Simulation summary

compound; space group; case; functional; remark; result; experiment
Li2MnBr4; Cmmm; -; HISS; -; computed band gap 5.2 eV; -
tetragonal Ag6 O8 S1 Si1; I41/amd, no. 141; temp. 300 K; DFT-r2SCAN; -; "frequency below which heat is carried (50%) 39 cm-1; frequency below which heat is carried (90%) 273 cm-1"; -
hexagonal Mo1 Te2; P-6m2, no. 187; Mo(Te), Wyckoff position 2g (0, 0, 0.24), chemical potential limit giving the lowest defect formation energy; r²SCAN+rVV10 with HSE06 band edges; further charges may be stable; "formation energy with Fermi level at valence band top (charge +2) 3.44 eV; formation energy with Fermi level at valence band top (charge +1) 3.83 eV; formation energy with Fermi level at valence band top (charge 0) 4.19 eV; formation energy with Fermi level at valence band top (charge -1) 4.99 eV; formation energy with Fermi level at valence band top (charge -2) 6.40 eV"; -
rhombohedral H6 Li4 Ru1; R-3c, no. 167; -; DFT-r2SCAN; -; static dielectric constant 14; -
Eu2CmTaO6; P21/c; 151Eu Mössbauer spectrum; DFT-r2SCAN; -; "isomer shift against EuF3 (Eu) -12.0 mm/s; quadrupole coupling (Eu) -14.60 mm/s; field gradient Vzz (Eu) -11.6 ×10²¹ V/m²; field gradient's asymmetry (Eu) 0.46"; -
Ca2NiIrO6; P21/c; -; r²SCAN+U and HSE06; -; "electronic permittivity 6.30; ionic permittivity 10.8; refractive index 2.51; birefringence 0.068; reflectance below the gap 0.185; electronic polarisability 17.3 Å³ per formula unit"; -
Ga4HCl6; Pmn21; -; r²SCAN+rVV10; -; "gap slope with pressure -138 meV/GPa; computed gap slope with log volume 2.29 eV; computed least direct gap slope with log volume 2.18 eV; hydrostatic bulk modulus 16.6 GPa"; -
cubic Au4 Bi1 In7; P-43m, no. 215; neutral Va(In) (site 3 of 3), supercell of 24 atoms; AM05; -; density of states within about 0.4 eV of the Fermi level 0.357 states/eV per atom; -
HBiSe2O6; Cmc21; sheet, 2 layers; SevenNet-l3i5+D3(BJ) (machine-learned potential); -; cleavage energy 0.2 J/m²; -
cubic Ge1 Mn2 Ta1; Fm-3m, no. 225; -; DFT-PBEsol; -; computed band gap 0.0 eV; -
SrCuScTe2S; Cmcm; (011) surface, ending in Cu over Te, from the bulk band edges; DFT-HSE06; -; surface electron affinity 4.3 eV; -
tetragonal Ga2 Te4 Zn1; I-42m, no. 121; -; r²SCAN+rVV10; -; electron effective mass 0.27 electron masses; -
ScTaO4; P21/c; holes; HSE06+SOC; -; "Seebeck coefficient at 900 K (doping 1e+18 per cm³) 744 μV/K; Seebeck coefficient at 900 K (doping 1e+19 per cm³) 546 μV/K; Seebeck coefficient at 900 K (doping 1e+20 per cm³) 350 μV/K; Seebeck coefficient at 900 K (doping 1e+21 per cm³) 169 μV/K"; -
rhombohedral Cu2 Mg1 Pt1 Sc4; R-3m, no. 166; -; DFT-r2SCAN; -; "colour CIELAB (L*) 76; colour CIELAB (a*) -3; colour CIELAB (b*) 10; colour CIELAB (C*) 10"; -
monoclinic HfO2; -; Al(Hf)-Sn(Hf) complex; DFT-HSE06; "the host may rearrange around Al_Hf–Sn_Hf(+1); the host may rearrange around Al_Hf(+1)"; binding energy (positive if they attract) (Al_Hf(+1) + Sn_Hf(0) → Al_Hf–Sn_Hf(+1)) 0.16 eV; -
Sc3BeB5; P-62m; -; DFT-r2SCAN; -; formation energy -0.7 eV per atom; -
tetragonal I4 Pd1 Rb2; P4/mmm, no. 123; -; DFT-HSE06; -; "computed least direct gap 2.09 eV; computed band gap with spin-orbit coupling 1.67 eV; computed least direct gap with spin-orbit coupling 1.96 eV"; -
tetragonal Bi2 Cl1 Nd1 O4; P4/mmm, no. 123; temp. 600 K; DFT-r2SCAN; -; "median free path (heat carriers) 9.9 nm; median speed (heat carriers) 2.2 km/s; median lifetime (heat carriers) 4.9 ps"; -
Rb3Ac2ScTe6; C2/m; -; r²SCAN+rVV10; -; "electrons per atom (filled shells, Rb 4p) 6.0; band centre from the valence band top (filled shells, Rb 4p) -10.90 eV; electrons per atom (filled shells, Sc 3d) 1.6; band centre from the valence band top (filled shells, Sc 3d) -1.46 eV; electrons per atom (filled shells, Ac 6d) 1.9; electrons per atom (filled shells, Ac 5f) 0.4"; -
monoclinic Co1 Ru1 S4; P21/c, no. 14; double counting: fixed, bands: r2scan, kelvin: 600; r²SCAN+DMFT at 600 K with a fixed double counting; -; magnetic ions' share of the states at the poorer edge of the gap by DMFT, taken as 0 if there is no gap or a wide band sets it 0.00 %; -
cubic Cl6 Ir1 K1; F-43m, no. 216; -; r²SCAN+rVV10; -; "absorption of a small sphere in water (400 to 700 nm) 2.6 μm²/μm³; absorption of a small sphere in water (700 to 1350 nm) 11 μm²/μm³"; -
rhombohedral In1 Ni2 O6 Sb1; R3, no. 146; -; r²SCAN+U; -; magnetic moment 0.0 μB per atom; -
trigonal Fe1 O6 Pa1 Pt1; P-31c, no. 163; -; r²SCAN+U; -; "electrons per atom (filled shells, Pa 5f) 1.6; band centre from the valence band top (filled shells, Pa 5f) -2.13 eV; electrons per atom (filled shells, O 2p) 4.8; band centre from the valence band top (filled shells, O 2p) -2.99 eV"; -
BaSr2CaSnSeS4; Pmn21; -; r²SCAN+rVV10; -; "density 4.07 g/cm³; energy above competing phases 72 meV/atom; cohesive energy 4.70 eV/atom"; -
rhombohedral Ba3 In1 Pr1 S6; R-3c, no. 167; -; r²SCAN+rVV10; -; electron effective mass 0.58 electron masses; -
rock-salt CsBr; Fm-3m; -; r²SCAN+rVV10; -; "energy above hull 42 meV/atom; cohesive energy 3.15 eV/atom; density 3.75 g/cm³"; CsBr (Pm-3m): cohesive energy 139.7 kcal/mol, density 4.43 g/cm³ (initial density of shock specimen)
orthorhombic Ge3 Pd1 Ru5; Amm2, no. 38; -; MACE-MPA-0 (machine-learned potential); without LO-TO splitting; highest zone-center phonon 287 cm⁻¹; -
tetragonal Pt4 Sb4 Zr3; I-42m, no. 121; temp. 600 K; DFT-r2SCAN; -; "lattice thermal conductivity 3.9 W/(m K); isotopically pure lattice thermal conductivity 3.9 W/(m K); lattice thermal conductivity in 100 nm grains 2.5 W/(m K); lattice thermal diffusivity 2.2 mm²/s; isochoric heat capacity 1.76 MJ/(m³ K); heat capacity weighted anharmonic linewidth percent of frequency 1.1"; -
rhombohedral Cr1 Te6 Ti3; R-3, no. 148; -; DFT-r2SCAN; -; "nearest neighbours (Ti–Te) 2.79 Å; nearest neighbours (Cr–Te) 2.80 Å"; -
monoclinic In1 Sb1 Te3; P21/m, no. 11; -; r²SCAN+rVV10; -; "permittivity at 633 nm (ε1) 18; permittivity at 633 nm (ε2) 19"; -
orthorhombic Fr2 H3 K1; Immm, no. 71; -; r²SCAN+rVV10; -; "electrons per atom (filled shells, K 3p) 6.0; band centre from the valence band top (filled shells, K 3p) -13.54 eV; electrons per atom (filled shells, H 1s) 1.6; band centre from the valence band top (filled shells, H 1s) -0.69 eV"; -
C8H10Li4O13; C2221; -; r²SCAN+rVV10; -; "shear modulus 15.2 GPa; Young's modulus 39.8 GPa; Poisson ratio 0.31; density 1.81 g/cm³; hydrostatic bulk modulus 30.2 GPa; universal anisotropy index 0.96"; -